DFT results

Task: estimate the PET-OMat-S+D3(BJ) (machine-learned potential) result for NiSi3P4 (I-42m) (-4.5% biaxial strain in the (001) plane).
Answer: strain energy 31.81 meV/atom and ⟨σ_∥⟩ (tension positive) -6.942 GPa

Q: What does PET-OMat-S (machine-learned potential) give for zinc-blende ZnSe (-2% uniaxial strain along [001])?
A: The strain energy is 1.348 meV/atom and the uniaxial stress σ (positive in tension) is -0.896 GPa.

Q: What does optB88-vdW give for Ruddlesden-Popper Ba2SnO4 (I4/mmm) (-0.8% uniaxial strain along [001])?
A: The strain energy is 0.536 meV/atom and the uniaxial stress σ (positive in tension) is -1.254 GPa.

Task: estimate the PET-OMat-S (machine-learned potential) result for intermetallic Au2Ni3Sn2 (Cm) (-2.4% uniaxial strain along [010]).
Answer: strain energy 2.313 meV/atom and uniaxial stress σ (positive in tension) -1.776 GPa

Task: estimate the PBEsol result for Ga3AlO6 (Cm) (+2% uniaxial strain along [010]).
Answer: strain energy 3.310 meV/atom and uniaxial stress σ (positive in tension) 5.271 GPa

Q: What does PBE give for L12 Pt3Ga (Pm-3m) (+4.5% uniaxial strain along [001]) (remark: doubtful)?
A: The strain energy is 17.49 meV/atom.

Q: What does PET-OMat-S (machine-learned potential) give for zinc-blende BP (F-43m) (+1.2% biaxial strain in the (001) plane)?
A: The strain energy is 3.517 meV/atom and the ⟨σ_∥⟩ (tension positive) is 3.999 GPa.

Q: What does CHGNet 0.3.0 (machine-learned potential) give for Cr2Te3 (chromium telluride) (P-31c) (+2% biaxial strain in the (0001) plane)?
A: The strain energy is 1.817 meV/atom and the ⟨σ_∥⟩ (tension positive) is 0.573 GPa.